Computed values

When C12H8CoCuN8O4 (C2/c) is calculated with r²SCAN+rVV10, the Cu magnetic moment is 0.61 μB and the Co magnetic moment is 2.53 μB. When cobalt nitride (Co2N) (Pnnm) is calculated with HSE06 (remark: without LO-TO splitting), the highest optical phonon frequency at Γ is 647 cm-1.